DFT results

TiNi in P31m by r²SCAN => magnetic moment 0.4 μB per formula unit
Mn1 Pt1 S3 Se1 in Pm, No. 6 by rev-vdW-DF2 (remark: not the ground state; doubtful: it relaxed to a cell whose proportions differ from the given one's by over 8%) => magnetic moment per formula unit 2.79 μB